* Pb4Pd (Ccce): EAM (force field) unit cell volume (Z = 4) 578.5 Å³
* TaNdO4 (P21/c): PBE0 cell volume (24 atoms) 317.3 Å³
* Mg3Zn3TeS2Se3 (P31m): PET-OMat-S (machine-learned potential) unit cell volume 300.2 Å³, number of formula units Z 1
* Mn7V8LiK16H48 (P-3m1): r2SCAN+rVV10 unit cell volume 1018 Å³, number of atoms in the cell 80
* NiZn3 (I4/mmm): DFT-r2SCAN unit cell volume 100.6 Å³, number of atoms in the cell 8
* Al2AsSb (Cm): DFT-PBE conventional cell volume 213.9 Å³, number of atoms in the cell 8, volume per atom 26.74 Å³
* Cr2MoV8 (C2/m): DFT-r2SCAN conventional cell volume 290.6 Å³, number of formula units Z 2, volume per atom 13.21 Å³
* CuCd2Zn4AlS8 (P-42m): DFT-r2SCAN unit cell volume 329.6 Å³, number of formula units Z 1